Calculated properties

Calculations on Br3 F5 Pu3 [P-62m] with r2SCAN+rVV10 yield a volume of 24.3 Å³ per atom.
With r2SCAN, we obtain for Al3 Cu1 Ni1 Pt1 Zr3 [P-6] a states at Fermi level with spin-orbit coupling of 0.41 per eV per atom and a cohesive energy with spin-orbit coupling of 5.35 eV/atom.
With r2SCAN, we obtain for F6 Pd1 Zn1 [R-3] a field gradient Vzz (Zn) of -0.89 ×10²¹ V/m², a field gradient's asymmetry (Zn) of 0.00, a quadrupole coupling size (Zn) of 2.61 MHz, a highest NQR line (Zn) of 0.784 MHz, a field gradient Vzz (F) of 22.9 ×10²¹ V/m² and a field gradient's asymmetry (F) of 0.22.
Calculations on HfMo2C2 [R-3m] with MACE-MPA-0 (machine-learned potential) yield a shear modulus (Hill average) of 105.6 GPa, a Young's modulus (Hill average) of 279.1 GPa, an elastic constant C11 of 454.5 GPa, an elastic constant C12 of 148.4 GPa, an elastic constant C13 of 173.6 GPa and an elastic constant C33 of 437.3 GPa.
With r2SCAN+rVV10, we obtain for cubic HfRu(100)/cubic polonium(100) a work of separation of 2.69 J/m², a shortest distance across of 3.14 Å and a contact potential of -0.35 eV.
Calculations on Ba3 Ge1 O5 [P4/ncc] with r2SCAN yield a field gradient Vzz (Ge) of -2.65 ×10²¹ V/m², a field gradient's asymmetry (Ge) of 0.00, a quadrupole coupling size (Ge) of 12.6 MHz and a highest NQR line (Ge) of 2.09 MHz.
With HSE06, we obtain for Fe1 Np1 O6 Sr2 [P21/c] a sizes of the largest moments within atomic spheres (Fe) of 3.39 μB and a sizes of the largest moments within atomic spheres (Np) of 1.17 μB.
With r2SCAN, we obtain for La1 Mg2 N4 Nb1 [Pmn21] (at 300 kelvin) a median speed (heat carriers along the best direction) of 2.9 km/s and a median lifetime (heat carriers along the best direction) of 31 ps.